NbVRu2Sb2 (Pm) / DFT (r2SCAN) / formation energy from the elements -0.41 eV per atom
orthorhombic AuGeS (Pca2₁) / DFT (r2SCAN) / formation energy from the elements -0.13 eV per atom
orthorhombic Ga₂Al₃As₃Sb₂ (Imm2) / DFT-LDA (remark: doubtful: it includes the strain energy of another functional's geometry) / formation energy from the elements -0.28 eV per atom
LaTe2 (Immm) / r2SCAN+rVV10 / formation energy from the elements -1.56 eV per atom